Simulation summary

According to r2SCAN+U, HfTi₃O₅ (C2, #5) has a volume of the conventional unit cell of 420.5 Å³ and a number of atoms in the cell of 36. According to r2SCAN meta-GGA, MgZn₂Te₃ (Imm2, #44) has a volume of the conventional unit cell (12 atoms) of 363.2 Å³. According to r2SCAN+rVV10, Hg8Zn3RhSe12 (P1) has a volume of the conventional unit cell (24 atoms) of 639.1 Å³ and a volume per atom of 26.63 Å³. At the rev-vdW-DF2 level, VTiNbS₆ (Cm, #8) shows a volume of the conventional unit cell (18 atoms) of 330.5 Å³. At the r2SCAN+rVV10 level, PH4F (F-43m) shows a volume of the conventional unit cell of 222.2 Å³ and a number of atoms in the cell of 24. At the r2SCAN meta-GGA level, Ga₃PAsN (Imm2, #44) shows a volume of the conventional unit cell of 211.5 Å³ and a number of formula units Z of 2. At the rVV10 level, In₂B₃N₃As₂ (R3m, #160) shows a volume of the conventional unit cell (hexagonal axes, 30 atoms) of 406.2 Å³. At the PET-OMAD-S (machine-learned potential) level, BeCd3Te3S (R3m) shows a volume of the conventional unit cell (hexagonal axes, Z = 3) of 679.2 Å³ and a volume per atom of 28.30 Å³. According to SevenNet-l3i5 (machine-learned potential), Y4HfZrZn6 (C2/m) has a volume of the conventional unit cell (24 atoms) of 511.5 Å³. According to r2SCAN meta-GGA, MgBiAsO₄ (Cm, #8) has a volume of the conventional unit cell of 201.4 Å³ and a number of atoms in the cell of 14. According to BEEF-vdW, GaVO4 (P2/c) has a volume of the conventional unit cell (12 atoms) of 121.1 Å³. At the r2SCAN meta-GGA level, Hg₂Zn₃Se₂STe₂ (Cm, #8) shows a volume of the conventional unit cell of 535.0 Å³, a number of formula units Z of 2 and a volume per atom of 26.75 Å³. According to rVV10, C₆H₁₄N₄O₄S₂ (P-1, #2) has a volume of the conventional unit cell of 300.2 Å³ and a number of formula units Z of 1. At the r2SCAN+rVV10 level, LiHoGe₂Te₄ (Pbam, #55) shows a volume of the conventional unit cell (16 atoms) of 448.0 Å³. At the r2SCAN meta-GGA level, SrReF₆ (R-3, #148) shows a volume of the conventional unit cell (hexagonal axes) of 416.4 Å³ and a number of atoms in the cell of 24. According to PET-OMAD-S (machine-learned potential), HfMoS₅ (Pm, #6) has a volume of the conventional unit cell of 156.9 Å³ and a number of atoms in the cell of 7.